Computed values

PET-MAD-S 1.6 (machine-learned potential) predicts that RbScSe2 (space group R-3m) has a cell volume V (hexagonal axes) of 331.2 Å³ and a number of atoms in the cell of 12.
PBEsol predicts that AgAl (space group Pmma) has a cell volume V of 64.41 Å³ and a number of formula units Z of 2.
SevenNet-l3i5 (machine-learned potential) predicts that Ta2V2HfCr7Mo4 (space group I-42m) has a cell volume V of 463.1 Å³, a number of atoms in the cell of 32 and a volume per atom of 14.47 Å³.
PBE+D3(BJ) gives ordered Sn0.75Si0.25S2 (space group P-3m1) a cell volume V (12 atoms) of 255.6 Å³ and a volume per atom of 21.30 Å³.
r2SCAN gives Sr2NiRh2 (space group Cmce) a cell volume V of 437.4 Å³ and a number of atoms in the cell of 20.
PET-OMAD-S (machine-learned potential) predicts that PbZnSSe (space group P3m1) has a cell volume V (4 atoms) of 99.03 Å³ and a volume per atom of 24.76 Å³.
r2SCAN+rVV10 gives Al2TeSe4 (space group I4/m) a cell volume V of 362.9 Å³ and a number of atoms in the cell of 14.
rev-vdW-DF2 predicts that SiC (space group P-6m2) has a cell volume V (Z = 2) of 55.14 Å³ and a volume per atom of 13.79 Å³.
r2SCAN gives Mn4Fe2Ga3 (space group P-3m1) a cell volume V (9 atoms) of 122.3 Å³.
r2SCAN+D3(BJ)-ATM predicts that MgCdInBi (space group Pmmm) has a cell volume V (Z = 1) of 99.96 Å³.
PBEsol gives zinc-blende InSb a cell volume V (8 atoms) of 277.6 Å³.
PET-OMAD-S (machine-learned potential) predicts that TaW (space group Cmmm) has a cell volume V of 66.13 Å³, a number of formula units Z of 2 and a volume per atom of 16.53 Å³.
SevenNet-0 (machine-learned potential) gives Y4O4BrCl3 (space group I4mm) a cell volume V of 487.3 Å³ and a number of formula units Z of 2.
r2SCAN predicts that SrTi3Ag5 (space group Cmcm) has a cell volume V of 2926 Å³, a number of formula units Z of 16 and a volume per atom of 20.32 Å³.
PBE predicts that In2GaSbAs2 (space group P3m1) has a cell volume V of 177.6 Å³, a number of formula units Z of 1 and a volume per atom of 29.61 Å³.
LDA gives matlockite-type BaFCl a cell volume V (Z = 2) of 130.4 Å³.